Calculations on LaMg4Ga2 [P42/mnm] with r²SCAN yield an energy above the ground-state hull of 37 meV atom⁻¹, a cohesive energy E_c of 2.69 eV/atom, a Fermi-level density of states of 0.53 per eV per atom, a bare linear specific-heat coefficient γ_b of 8.75 mJ/(mol K²) and a density of 3.91 g/cc.
Calculations on Au14InSn [P4/mmm] with r²SCAN yield an energy above the ground-state hull of 32 meV atom⁻¹, a cohesive energy E_c of 3.37 eV/atom, a Fermi-level density of states of 0.27 per eV per atom, a bare linear specific-heat coefficient γ_b of 10.1 mJ/(mol K²), a density of 17.16 g/cc and a formation energy with SOC of -0.017 eV/atom.